Free carriers (electrons) in rhombohedral PtS2 (R-3m, #166) was studied in HSE06 with spin–orbit coupling, where its Seebeck coefficient at 900 K and a carrier concentration of 1e+18 cm⁻³ equals -749 uV/K, its Seebeck coefficient at 900 K and a carrier concentration of 1e+19 cm⁻³ equals -551 uV/K, its Seebeck coefficient at 900 K and a carrier concentration of 1e+20 cm⁻³ equals -357 uV/K and its Seebeck coefficient at 900 K and a carrier concentration of 1e+21 cm⁻³ equals -186 uV/K.
Free holes in orthorhombic AgAlO2 was studied in r2SCAN with spin–orbit coupling (remark: The undoped crystal's own electrons and holes change the coefficient by 10 μV/K or more up to 10¹⁸ per cm³ at 900 K, and the second set's often at heavier doping and lower temperature too. Those values hang on the gap, and on giving electrons and holes the same relaxation time. r2SCAN usually makes a gap too narrow. HSE06 gives these bands a gap of 2.35 eV), where its Seebeck coefficient at 900 K and a carrier concentration of 1e+18 cm⁻³ equals 404 uV/K, its Seebeck coefficient at 900 K and a carrier concentration of 1e+19 cm⁻³ equals 667 uV/K, its Seebeck coefficient at 900 K and a carrier concentration of 1e+20 cm⁻³ equals 475 uV/K and its Seebeck coefficient at 900 K and a carrier concentration of 1e+21 cm⁻³ equals 279 uV/K.
Within HSE06 with spin–orbit coupling, electrons in NaScS2 (R-3m) is found to have a Seebeck coefficient at 900 K and a carrier concentration of 1e+18 cm⁻³ of -714 uV/K, a Seebeck coefficient at 900 K and a carrier concentration of 1e+19 cm⁻³ of -516 uV/K, a Seebeck coefficient at 900 K and a carrier concentration of 1e+20 cm⁻³ of -320 uV/K and a Seebeck coefficient at 900 K and a carrier concentration of 1e+21 cm⁻³ of -144 uV/K.
Free holes in orthorhombic GeSb2Te4 (Pbam, #55) was studied in r2SCAN with spin–orbit coupling (remark: The undoped crystal's own electrons and holes change the coefficient by 10 μV/K or more up to 10¹⁸ per cm³ at 300 K, up to 10²⁰ at 600 K and up to 10²⁰ at 900 K, and the second set's often at heavier doping and lower temperature too. Those values, of which some even have their sign reversed, hang on the gap, and on giving electrons and holes the same relaxation time. r2SCAN usually makes a gap too narrow. HSE06 gives these bands a gap of 0.38 eV), where its Seebeck coefficient at 900 K and a carrier concentration of 1e+18 cm⁻³ equals -21 uV/K, its Seebeck coefficient at 900 K and a carrier concentration of 1e+20 cm⁻³ equals 155 uV/K and its Seebeck coefficient at 900 K and a carrier concentration of 1e+21 cm⁻³ equals 101 uV/K.